DFT results

Crystal	Symmetry	Functional	Result
As1 Sb2	C2/m	r2SCAN+rVV10	unit cell volume (12 atoms) 317.0 Å³
As3 Cd6 Sb1	R-3m	DFT-PBEsol	unit-cell volume (hexagonal axes) 787.9 Å³; number of formula units Z 3
In2 N1 Sb1	R3m	DFT (r2SCAN)	volume of the unit cell (hexagonal axes, 12 atoms) 289.5 Å³
Cs1 F6 K1 Zr1	P312	DFT (r2SCAN)	cell volume 208.4 Å³; number of atoms in the cell 9
antifluorite Li2Te	Fm-3m	DFT-PBEsol	unit cell volume 268.0 Å³; number of formula units Z 4
Ba3 H1 O13 Sr1 Ti6	Cmmm	DFT (r2SCAN)	unit-cell volume 1200 Å³; number of formula units Z 4; volume per atom 12.50 Å³
CoInNbS3	P21/m	DFT (r2SCAN)	unit-cell volume (12 atoms) 245.0 Å³
Gd2OS2	P21/c	DFT-PBE	volume of the conventional unit cell (Z = 4) 403.4 Å³
C6 Cr2 Mn21	P1	DFT (r2SCAN)	unit cell volume 307.1 Å³; number of atoms in the cell 29
chalcopyrite MgSiAs2	I-42d	DFT (LDA)	conventional cell volume 366.4 Å³; number of atoms in the cell 16
Ni1 Pt2 V1	Pmmn	DFT (r2SCAN)	volume of the conventional unit cell 107.1 Å³; number of atoms in the cell 8
SrRhCoAs2	I-4m2	PET-OMat-S (machine-learned potential)	cell volume V 194.2 Å³; number of formula units Z 2